BiSbF8 in P21/m was studied in r²SCAN+rVV10, where its elastic constant (C46) equals -1.1 GPa.
The 119Sn Mössbauer spectrum of tetragonal barium tetrafluorostannate was studied in r²SCAN+rVV10, where its isomer shift against CaSnO3 or SnO2 (Sn) equals 3.23 mm/s, its quadrupole splitting (Sn) equals 2.15 mm/s, its field gradient Vzz (Sn) equals -26.0 ×10²¹ V/m² and its field gradient's asymmetry (Sn) equals 0.00.